First-principles data

1. cubic Ba2RuCdO6 [Fm-3m, #225]: BEEF-vdW unit cell volume 599.3 Å³, number of formula units Z 4
2. monoclinic Fe2Al5 [C2/m, #12]: r2SCAN unit-cell volume (14 atoms) 201.7 Å³
3. orthorhombic Nb2O5 [Pmmn, #59]: r2SCAN volume of the conventional unit cell (Z = 2) 196.4 Å³
4. trigonal ZrTi3O2S2 [P3m1, #156]: PBEsol conventional cell volume 99.53 Å³, number of formula units Z 1, volume per atom 12.44 Å³
5. orthorhombic Sr3CaSb2S [Immm, #71]: r²SCAN+rVV10 unit cell volume (Z = 2) 483.1 Å³, volume per atom 34.51 Å³
6. trigonal ordered Ta0.75Nb0.25Se2 [P-3m1, #164]: r²SCAN+D3(BJ) unit-cell volume (12 atoms) 264.5 Å³
7. Fe2AlB2 MAB phase: OFR2 volume of the conventional unit cell (Z = 2) 89.88 Å³
8. TaNi4Al3 [R-3m]: r2SCAN unit cell volume (hexagonal axes) 299.8 Å³, number of formula units Z 3